DFT results

When the potassium scandium cadmium fluoride KScCdF6 in P312, #149 is calculated with r2SCAN meta-GGA, the conventional cell volume (9 atoms) is 155.3 Å³.
We ran DFT (PBEsol) on cesium hexafluorobismuthate (CsBiF6) in R-3, #148 and found that its conventional cell volume (hexagonal axes, Z = 3) is 461.4 Å³.
When hafnium oxide (HfO2) in P4_2/nmc, #137 is calculated with DFT (PBE), the conventional cell volume (Z = 2) is 68.01 Å³ and the volume per atom is 11.33 Å³.
When the potassium nickel chloride K2NiCl5 in I4mm, #107 is calculated with SevenNet-l3i5+D3(BJ) (machine-learned potential), the conventional cell volume is 428.7 Å³ and the number of formula units Z is 2.
We ran SOGGA11 on Nb4Ir intermetallic in I4/m, #87 and found that its conventional cell volume is 169.4 Å³, its number of atoms in the cell is 10 and its volume per atom is 16.94 Å³.
When MgWRh2 in Cmmm is calculated with SevenNet-l3i5 (machine-learned potential) (remark: doubtful: it relaxed to a cell whose proportions differ from the given one's by over 8%), the conventional cell volume is 124.4 Å³ and the number of formula units Z is 2.
When the lead lanthanum sulfide Pb5La2S8 in C2/m, #12 is calculated with r²SCAN+rVV10, the conventional cell volume is 826.5 Å³ and the number of atoms in the cell is 30.
We ran DFT (PBEsol) on Ca3PdAg2 in P4/mmm and found that its conventional cell volume (6 atoms) is 138.2 Å³.
We ran B3LYP on NaCu7P8N16 in I-4, #82 and found that its conventional cell volume (Z = 2) is 641.3 Å³.
We ran r2SCAN meta-GGA on RbNbTeO6 in Imma, #74 and found that its conventional cell volume (Z = 4) is 545.8 Å³ and its volume per atom is 15.16 Å³.
We ran rigid-ion Morse (force field) on the zirconium titanium oxide Zr3TiO8 in Amm2, #38 (remark: doubtful) and found that its conventional cell volume (24 atoms) is 258.8 Å³.
We ran r2SCAN meta-GGA on UCo4In in F-43m (remark: doubtful) and found that its conventional cell volume is 347.2 Å³ and its number of atoms in the cell is 24.
When the scandium indium oxide ScIn3O6 in Cm, #8 is calculated with DFT-LDA, the conventional cell volume is 251.5 Å³ and the number of atoms in the cell is 20.
When BaSr2Au intermetallic in R-3m, #166 is calculated with r2SCAN meta-GGA, the conventional cell volume (hexagonal axes, 12 atoms) is 579.5 Å³.
When CuCoAl2 intermetallic in I4/mmm, #139 is calculated with MS2, the conventional cell volume is 191.3 Å³ and the number of atoms in the cell is 16.
We ran r²SCAN+rVV10 on HfV2S2Se4 in P3m1, #156 and found that its conventional cell volume (Z = 1) is 190.4 Å³.
We ran LAK on Mg4TeS2Se in Pmm2 and found that its conventional cell volume is 210.0 Å³ and its number of formula units Z is 1.
We ran r2SCAN meta-GGA on the yttrium bismuth osmium oxide Y2BiOsO8 in Cmmm, #65 and found that its conventional cell volume (24 atoms) is 336.0 Å³.
When CsScGeBr6 in P312, #149 is calculated with r²SCAN+rVV10, the conventional cell volume is 342.2 Å³ and the number of atoms in the cell is 9.
We ran DFT-LDA on LiTaF6 in Fm-3m and found that its conventional cell volume is 448.7 Å³ and its number of formula units Z is 4.
When La2MgSnTe6 in Pmm2 is calculated with r²SCAN+rVV10, the conventional cell volume is 2582 Å³ and the number of formula units Z is 8.
When InGaN2 in Pmn21 is calculated with PET-MAD-S 1.6 (machine-learned potential), the conventional cell volume is 106.7 Å³, the number of formula units Z is 2 and the volume per atom is 13.33 Å³.
When zinc-blende AlAs in F-43m is calculated with SCAN, the conventional cell volume (Z = 4) is 182.8 Å³.
When the cobalt iron silicide Co2FeSi in Fm-3m, #225 is calculated with vdW-DF, the conventional cell volume is 186.5 Å³ and the number of atoms in the cell is 16.